Simulation summary

| Crystal | Space group | Method | Remark | Result |
|---|---|---|---|---|
| ThRh$_6$SnAs$_3$ | P$\bar{6}$m2 | r2SCAN | - | volume of the conventional unit cell (Z = 1) 182.1 Å³ |
| Cd$_2$Sn$_2$AsP$_3$ | C2 | PET-OMAD-S (machine-learned potential) | - | volume of the conventional unit cell 411.8 Å³; number of formula units Z 2 |
| PbZn$_4$SeTe$_4$ | R3m | LDA | - | unit-cell volume (hexagonal axes, Z = 3) 862.0 Å³ |
| KTl$_2$Pb$_2$Br$_7$ | Imm2 | r2SCAN+rVV10 | - | volume of the conventional unit cell (Z = 2) 911.3 Å³ |
| Na$_2$Al$_2$OSe$_3$ | C2 | r2SCAN | - | conventional cell volume 352.4 Å³; number of formula units Z 2; volume per atom 22.02 Å³ |
| WMoSe$_3$Te | P3m1 | rev-vdW-DF2 | - | volume of the conventional unit cell (6 atoms) 130.1 Å³ |
| ordered GaTe$_{0.75}$Se$_{0.25}$ | P3m1 | HSE06+D3 | - | volume of the conventional unit cell (8 atoms) 235.2 Å³; volume per atom 29.39 Å³ |
| graphite (C) | P63/mmc | LDA | - | unit-cell volume 34.59 Å³; number of atoms in the cell 4 |
| silver aluminum ditelluride | P$\bar{3}$m1 | PBEsol | - | unit cell volume 97.92 Å³; number of atoms in the cell 4; volume per atom 24.48 Å³ |
| Pb$_2$CrSbO$_6$ | C2/m | HSE06 | - | cell volume V 248.7 Å³; number of formula units Z 2; volume per atom 12.43 Å³ |
| NaLiV$_4$O$_{10}$ | Pm | PBE+U | - | unit cell volume 209.1 Å³; number of formula units Z 1; volume per atom 13.07 Å³ |
| B32 LiIn | - | PBE0 | - | cell volume V (Z = 8) 314.6 Å³ |
| Zr$_3$O | R$\bar{3}$c | PBEsol | - | cell volume (hexagonal axes) 418.4 Å³; number of atoms in the cell 24; volume per atom 17.43 Å³ |
| In$_3$GaP$_2$As$_2$ | Cmm2 | HSE06 | - | unit-cell volume 410.3 Å³; number of formula units Z 2; volume per atom 25.64 Å³ |
| Cu1 Fe2 S2 Se2 Tl1 | #12 | r2SCAN | - | conventional cell volume (Z = 4) 720.3 Å³; volume per atom 22.51 Å³ |
| BiBS3 | R-3 | r2SCAN+rVV10 | - | cell volume V (hexagonal axes) 666.0 Å³; number of atoms in the cell 30 |
| Sc3Al2AgSe8 | R3m | HSE06 | - | conventional cell volume (hexagonal axes, 42 atoms) 1003 Å³; volume per atom 23.89 Å³ |
| NaAc2FeSe6 | Fm-3m | PBEsol | - | cell volume V (Z = 4) 946.2 Å³ |
| LiInO2 | P-6m2 | PBE | - | unit cell volume 50.95 Å³; number of atoms in the cell 4; volume per atom 12.74 Å³ |
| GaIn$_4$As$_2$Sb$_3$ | I$\bar{4}$m2 | PBEsol | - | unit cell volume 615.4 Å³; number of formula units Z 2 |
| scandium orthoaluminate | R3c | PBE | - | unit cell volume (hexagonal axes) 302.5 Å³; number of formula units Z 6 |
| Sr$_2$PtAlO$_6$ | R$\bar{3}$m | r2SCAN | - | conventional cell volume (hexagonal axes, Z = 6) 733.8 Å³; volume per atom 12.23 Å³ |
| SnGe | F-43m | PET-MAD-S 1.6 (machine-learned potential) | - | unit cell volume 232.6 Å³; number of formula units Z 4; volume per atom 29.08 Å³ |
| BaRhIrGa$_2$ | I$\bar{4}$m2 | SG4 | - | unit cell volume (10 atoms) 197.3 Å³ |
| CdMnO2 | P3m1 | PBEsol | - | conventional cell volume 174.7 Å³; number of atoms in the cell 12 |
| CuCNO | P6$_3$mc | MACE-MPA-0 (machine-learned potential) | - | conventional cell volume 108.3 Å³; number of formula units Z 2 |
| CaMnAs | P4/nmm | HSE06+D3(BJ) | doubtful | unit cell volume 121.2 Å³; number of atoms in the cell 6 |
| TaIrGa$_5$ | P4/mmm | PET-OMat-S (machine-learned potential) | - | unit-cell volume (Z = 1) 118.2 Å³; volume per atom 16.88 Å³ |
| HfSe | F$\bar{4}$3m | PBEsol | - | volume of the conventional unit cell 205.6 Å³; number of atoms in the cell 8 |
| Ag$_9$Li | P4/mmm | r2SCAN | - | cell volume V (10 atoms) 170.2 Å³ |
| TaVO$_5$ | Cmcm | r2SCAN | - | conventional cell volume 444.1 Å³; number of formula units Z 4; volume per atom 15.86 Å³ |
| Pd$_3$Cu$_2$AuIn$_6$ | R$\bar{3}$ | r2SCAN | - | unit cell volume (hexagonal axes, 36 atoms) 726.5 Å³ |